WBa3O6 [I4_1/a], temperature: 300
functional: Boltzmann equation in r2SCAN+U
mean lattice thermal conductivity at 300 K by the Boltzmann equation in r2SCAN+U: 0.85 W/(m K)
lattice thermal conductivity in its worst direction at 300 K by the Boltzmann equation in r2SCAN+U: 0.77 W/(m K)
ratio of the best direction's lattice thermal conductivity to the worst's at 300 K by the Boltzmann equation in r2SCAN+U: 1.16
mean width of the phonons, as a share of their frequency, in r2SCAN+U at 300 K: 5.8 %
share of the lattice thermal conductivity that is tunnelling between modes in r2SCAN+U at 300 K: 60 %